Computed values

With DFT (PBEsol), we obtain for CrFe₂Ru intermetallic (P4mm, tetragonal) (remark: not the ground state) a unit cell volume (4 atoms) of 46.85 Å³.
Calculations on KBaSb (potassium barium antimonide) (F-43m, cubic) with hybrid DFT (HSE06) yield a unit cell volume (Z = 4) of 560.1 Å³.
Calculations on TaNb3V2N6 (P3m1) with DFT (r2SCAN) yield a unit cell volume of 121.7 Å³ and a number of formula units Z of 1.
Calculations on N2 Na1 O2 Sc3 (R-3m, rhombohedral) with DFT (r2SCAN) yield a unit cell volume (hexagonal axes) of 276.5 Å³ and a number of formula units Z of 3.
Calculations on Cd4Sb2Se (I4/mmm) with hybrid DFT (HSE06) yield a unit cell volume of 415.5 Å³ and a number of atoms in the cell of 14.
With HSE12, we obtain for MgPdPtGe₂ (magnesium palladium platinum germanide) (I-4m2, tetragonal) a unit cell volume (10 atoms) of 179.5 Å³.
With DFT (r2SCAN), we obtain for TaNbAs₂ (tantalum niobium arsenide) (Imm2, orthorhombic) a unit cell volume of 139.7 Å³ and a number of formula units Z of 2.
With DFT (r2SCAN), we obtain for Mg₂PtO₄ (magnesium platinum oxide) (Imma, orthorhombic) a unit cell volume (28 atoms) of 309.8 Å³.